Calculated properties

Sn4SeS5 (space group Pm) / r2SCAN+D3(BJ) / conventional cell volume 235.6 Å³ / number of formula units Z 1
KZn4(BO3)3 (space group P2/c) / vdW-DF-cx / conventional cell volume 429.1 Å³ / number of formula units Z 2
BaPdO3 (space group Pm-3m) / r²SCAN / conventional cell volume (5 atoms) 66.80 Å³ / volume per atom 13.36 Å³
SnSiO4 (space group P6_3mc) / PBE / conventional cell volume 273.6 Å³ / number of formula units Z 2
La4N2Se3 (space group C2/c) / r2SCAN+SOC / conventional cell volume (Z = 4) 920.4 Å³ / volume per atom 25.57 Å³
KInO2 (space group P-3m1) / r²SCAN / conventional cell volume 58.92 Å³ / number of formula units Z 1
delafossite CuInO2 (space group R-3m) / r2SCAN+U+rVV10 / conventional cell volume (hexagonal axes) 162.7 Å³ / number of atoms in the cell 12
antifluorite potassium oxide / PBEsol / conventional cell volume (Z = 4) 253.4 Å³ / volume per atom 21.12 Å³
Lu2Pt2In (space group P4/mbm) / r²SCAN / conventional cell volume (Z = 2) 208.2 Å³
hcp rhodium / r2SCAN+rVV10 / conventional cell volume 27.29 Å³ / number of atoms in the cell 2
K2MnS2 (space group Ibam) / MACE-MPA-0 (machine-learned potential) (remark: not the ground state) / conventional cell volume (Z = 4) 562.7 Å³ / volume per atom 28.13 Å³
Hg3Zn3S2Te4 (space group P3m1) / MACE-MPA-0 (machine-learned potential) / conventional cell volume 361.4 Å³ / number of formula units Z 1 / volume per atom 30.11 Å³
MgBe2P2 (space group P-3m1) / r2SCAN+rVV10 / conventional cell volume 71.00 Å³ / number of atoms in the cell 5
NaCl-type zirconium monosulfide / PBE / conventional cell volume 143.5 Å³ / number of atoms in the cell 8
Na2TaNbO6 (space group C2) / optB88-vdW / conventional cell volume (20 atoms) 273.8 Å³ / volume per atom 13.69 Å³
Tl3TeBr7 (space group Cm) / r2SCAN+rVV10 / conventional cell volume (Z = 2) 796.4 Å³ / volume per atom 36.20 Å³
Hf3Sn (space group P6_3/mmc) / PET-OMat-S (machine-learned potential) / conventional cell volume 174.2 Å³ / number of formula units Z 2
Ga3Al2N4P (space group R3m) / OFR2 / conventional cell volume (hexagonal axes, Z = 3) 374.5 Å³
RbTiO3 (space group C2/m) / r²SCAN / conventional cell volume 319.4 Å³ / number of atoms in the cell 20
Te3MoO12 (space group R-3) / PET-OMat-S (machine-learned potential) / conventional cell volume (hexagonal axes, 48 atoms) 608.8 Å³
W3Ta (space group Pmm2) / r²SCAN / conventional cell volume (Z = 2) 133.1 Å³
KC2O3F3 (space group Cm) / PBE0 / conventional cell volume 353.2 Å³ / number of atoms in the cell 18
tellurium trioxide (space group R-3c) / optB88-vdW / conventional cell volume (hexagonal axes) 296.6 Å³ / number of formula units Z 6 / volume per atom 12.36 Å³
W2S3Te (space group P1) / r2SCAN+D3(BJ) / conventional cell volume 119.8 Å³ / number of atoms in the cell 6